DFT results

defect chalcopyrite HgAl2S4, for T = 300 K by DFT-r2SCAN → frequency below which heat is carried (50%) 29 cm-1, frequency below which heat is carried (90%) 131 cm-1
AgIrTeO6 (P-31c), for T = 300 K by DFT-r2SCAN → frequency below which heat is carried (50%) 53 cm-1, frequency below which heat is carried (90%) 149 cm-1
Mg2MnAl3S8 (R-3m), for T = 300 K by DFT-r2SCAN → frequency below which heat is carried (50%) 64 cm-1, frequency below which heat is carried (90%) 200 cm-1
KSbB2O6 (Cc), for T = 300 K by DFT-r2SCAN → frequency below which heat is carried (50%) 52 cm-1
Ca2MgS3 (P-3m1), at 300 K by DFT-r2SCAN → frequency below which heat is carried (50%) 124 cm-1, frequency below which heat is carried (90%) 227 cm-1
MnTiO3-I, for T = 300 K by r2SCAN+U → frequency below which heat is carried (50%) 76 cm-1, frequency below which heat is carried (90%) 209 cm-1
CeCuH4 (Ama2), at 300 K by DFT-r2SCAN → frequency below which heat is carried (50%) 70 cm-1, frequency below which heat is carried (90%) 118 cm-1
Sr3Co(CN)3 (P63/m), at 300 K by DFT-r2SCAN → frequency below which heat is carried (50%) 47 cm-1, frequency below which heat is carried (90%) 121 cm-1